DFT results

According to r²SCAN + SOC, monoclinic WCoNi4 [C2/m, #12] has a MAE/V of 1.04 MJ/m³, a magnetic anisotropy energy (MAE) of 0.44 meV per magnetic atom, a μ₀H_K of 4.9 T, a hardness parameter κ of 2.15, an upper limit of the energy product of 56 kJ/m³ and a spin-only magnetisation of 0.53 T.
At the PET-OMat-S (machine-learned potential) level, orthorhombic Zn5SSe3Te [Imm2, #44] shows a Hill shear modulus of 26.56 GPa, an isotropic Young's modulus in the Voigt–Reuss–Hill (VRH) scheme of 68.56 GPa, a νH of 0.291, a polycrystalline longitudinal sound velocity of 4.243 km/s, a polycrystalline transverse sound velocity of 2.305 km/s and a θD^el of 265.3 K.
According to r2SCAN, cubic ScZrF6 [Fm-3m, #225] has a heat of formation of -3.9 eV per atom.
According to r2SCAN, rhombohedral Ba3Pd7Al2 [R-3m, #166] has an unscreened free-carrier plasma energy ħω_p of 3.20 eV, a lowest unscreened intraband plasma energy over electric-field directions of 2.67 eV, a lowest volume plasmon energy Ep of 16.80 eV, a −ε′/ε″ (633 nm) of 0.02, a solar absorptance of an opaque sample of 46 % and a visible transmittance T_vis at a film thickness of 10 nm of 30 %.
According to r2SCAN, TaV8W3 [P3m1] has a mean atoms-in-molecules (AIM) charge on Ta of 0.54 e, a mean atoms-in-molecules (AIM) charge on V of 0.20 e and a mean atoms-in-molecules (AIM) charge on W of -0.70 e.
At the PBEsol level, rhombohedral InGaPAs [R3m, #160] (-1.5% biaxial strain in the (0001) plane) shows a min. optical phonon freq. at Γ (imag. as negative) of 39.78 cm⁻¹.
At the r²SCAN+rVV10 level, trigonal Fe2Ga2S5 [P-3m1, #164] shows a sliding energy barrier of 1.45 meV/Å².
According to r²SCAN+U, orthorhombic Rb2CuCdF6 [Cmmm, #65] has a computed Eg^dir of 2.47 eV.